Crystal  Space group  Case  Method  Remark  Result
MnAl$_{12}$  Im$\bar{3}$  Al 2p level, reference: aluminium, in space group 225  DFT (r2SCAN)  -  binding energy relative to the Fermi level 72.38 eV; XPS chemical shift -0.32 eV; ΔBE (initial-state contribution) -0.34 eV; screening contribution to ΔE$_B$ 0.03 eV
TiW$_2$O$_8$  P$\bar{3}$m1  cell parameters taken from HfW$_2$O$_8$  HSE06+BSE  -  E$_B$ of the lowest-lying direct exciton 0.999 eV; lowest dipole-allowed exciton energy 3.237 eV; BSE refractive index at 589 nm 2.239
amorphous SiO$_2$/HfO$_2$ stack with an oxide layer whose cations are 75% aluminum and 25% bismuth  -  -  DFT (r2SCAN)  a learned potential made the glass  ΔV$_T$ -0.132 V; increase in stack thickness 2.23 angstrom; energy per cation with respect to the bulk crystalline oxide 0.135 eV
Pd4Ag2Au  Immm  -  r2SCAN-L  -  DOS within ~0.2 eV of E$_F$ 0.825 states/eV per atom
Nb3V8W  P3m1  -  DFT (r2SCAN)  -  average Bader volume per Nb atom 16.6 Å3; average Bader volume per V atom 13.3 Å3; average Bader volume per W atom 21.9 Å3
Y$_3$MgCo$_2$  P4/mmm  -  DFT (r2SCAN)  -  minimum yttrium–cobalt bond distance d$_{min}$ 2.89 angstrom; minimum yttrium–magnesium bond distance d$_{min}$ 3.42 angstrom
CCl$_2$F$_3$I  Cmce  uniaxial [001] strain of -2.4%  rev-vdW-DF2  -  hole effective mass m$_h$* harmonically averaged over directions 1.454 m₀
BaCoGe  P4/nmm  -  r2SCAN+rVV10  -  magnitude of the Co quadrupole coupling constant 12.5 MHz; highest pure quadrupole resonance frequency of cobalt 2.60 MHz; Ge-site V$_{zz}$ 4.52 ×10²¹ V/m²; η of the EFG at Ge 0.32; magnitude of the Ge quadrupole coupling constant 21.4 MHz; highest pure quadrupole resonance frequency of germanium 3.54 MHz
Sr$_4$N$_2$AtBr  R$\bar{3}$m  -  r2SCAN+rVV10  -  m$_h$* (ab plane) 8.3 m₀
AlGeTe$_3$  P$\bar{3}$1m  -  r2SCAN and r2SCAN+rVV10  -  electronic contribution to the dielectric constant 10.5; lattice contribution to the permittivity ε$_{latt}$ 3.64; RI 3.24; birefringence δ 0.984; below-gap reflectance 0.279; electronic polarisability 27.1 Å³ per formula unit
CoNi$_2$B  Cmcm  -  r2SCAN + SOC  -  orbital moment μ$_L$ of Co for b-axis magnetisation 0.068 Bohr magnetons; orbital moment μ$_L$ of Ni for b-axis magnetisation 0.006 Bohr magnetons; Co orbital magnetic moment (spin quantization axis along a) 0.071 Bohr magnetons
(1 0 0) Mn$_2$Ti$_3$O$_8$ surface  C2/m  -  DFT (r2SCAN)  -  surface energy σ 0.7 J m⁻²